Simulation summary

## Pd₅Rh (Cmmm, orthorhombic)
r2SCAN+D3(BJ)-ATM results
cell volume V (12 atoms): 175.2 Å³

## AuPd₇ (Fm-3m, cubic)
GFN1-xTB (tight binding) results
unit cell volume (32 atoms): 519.4 Å³

## ScSr₄Ba (Amm2, orthorhombic)
HSE06 results
unit cell volume: 607.8 Å³
number of formula units Z: 2
volume per atom: 50.65 Å³

## kiddcreekite WSnCu₆S₈
vdW-DF3-opt1 results
unit cell volume: 1241 Å³
number of formula units Z: 4

## vacancy-ordered double perovskite cesium hexabromostannate
r2SCAN results
volume of the unit cell (36 atoms): 1323 Å³
volume per atom: 36.74 Å³

## Li₂BrI (R3m, rhombohedral)
PBEsol results
volume of the conventional unit cell (hexagonal axes): 341.0 Å³
number of formula units Z: 3

## AlPoI (Pmn2₁, orthorhombic)
r2SCAN+rVV10 results
volume of the conventional unit cell: 223.4 Å³
number of formula units Z: 2

## Al₆Cu₂Ir₃Co₃ (Pm, monoclinic)
MACE-MPA-0 (machine-learned potential) results
volume of the unit cell: 189.9 Å³
number of atoms in the cell: 14

## CuSiO3 (Pmma)
r2SCAN+D3(BJ) results
remark: not the ground state
unit cell volume: 112.1 Å³
number of atoms in the cell: 10
volume per atom: 11.21 Å³

## CuSnAsTe (R3m)
HSE06 results
volume of the unit cell (hexagonal axes, 12 atoms): 327.0 Å³

## IrHf₂B₂ (P4/mbm, tetragonal)
r2SCAN results
unit cell volume (10 atoms): 128.4 Å³

## Be₇PtIr₄ (P4/mmm, tetragonal)
PBE results
cell volume: 127.3 Å³
number of formula units Z: 1
volume per atom: 10.61 Å³

## Sn₂CaSrO₆ (P4/mmm, tetragonal)
MACE-MPA-0 (machine-learned potential) results
cell volume V: 136.7 Å³
number of formula units Z: 1

## IrFeO₄ (I4₁md, tetragonal)
r2SCAN+U results
unit cell volume: 253.7 Å³
number of atoms in the cell: 24
volume per atom: 10.57 Å³

## NiMn (P4/mmm, tetragonal)
B3LYP results
cell volume: 26.72 Å³
number of atoms in the cell: 2

## Nb₃Ti₂Hf (Cmmm, orthorhombic)
PBEsol results
cell volume: 213.0 Å³
number of atoms in the cell: 12